First-principles data

When Ta4SiC2 (Cmcm) is calculated with r2SCAN, the density of states at the Fermi level with spin-orbit coupling is 0.30 per eV per atom and the cohesive energy including spin-orbit coupling is 7.77 eV atom⁻¹.
When cesium cadmium vanadium chloride (CsCdVCl6) (C2) is calculated with r²SCAN+U+rVV10, the Weiss temperature is -3.2 K.
When Ti2NiPtGe2 (P-4m2) is calculated with PBEsol, the Voigt–Reuss–Hill shear modulus is 75.43 GPa, the Young's modulus (Voigt–Reuss–Hill average) is 196.0 GPa, the maximum zone-centre vibrational frequency of the computational cell is 306.5 1/cm, the ΔH_mix relative to TiPtGe (F-43m) and TiNiGe (F-43m) is 20.17 meV per atom, the isotropic Poisson ratio (VRH) is 0.299 and the longitudinal wave speed cL in a polycrystal is 5.539 km/s.
We ran rVV10 on magnesium vanadium iodide (MgVI4) (R-3m) (uniaxial strain ε = +2.4% along [11-20]) and found that its lowest zone-center optical phonon frequency (negative if imaginary) is 18.52 1/cm.